Computed values

VTiMnO4 [Cm] | DFT (r2SCAN) (remark: not the ground state) | magnetic moment: 7.24 μB/formula unit
InMg2Ba5 [Pbam] | DFT (r2SCAN) | magnetic moment: 0.00 μB/formula unit
AuLaSrO4 [I4mm] | hybrid DFT (HSE06) | magnetic moment: 0.3 μB/formula unit
NiAlO3 [R-3] | SOGGA (remark: another spin order may be lower) | magnetic moment: 1.0 μB/formula unit
Ti8O13 [P-1] | hybrid DFT (HSE06) | magnetic moment: 0.00 μB/formula unit
NiGdSrO4 [I4mm] | DFT (r2SCAN) (remark: the magnetic order is undecided) | magnetic moment: 0.00 μB/formula unit
RbMgHfF7 [Cmcm] | DFT (r2SCAN) | magnetic moment: 0.00 μB/formula unit
Sm3Bi5 [I4/mmm] | DFT (r2SCAN) (remark: 4f moments left out) | magnetic moment: 0.00 μB/formula unit